We ran MACE-MPA-0+D3(BJ) (machine-learned potential) on Ba4Tl3InAs4 [Cm] and found that its unit cell volume is 790.9 Å³ and its number of atoms in the cell is 24.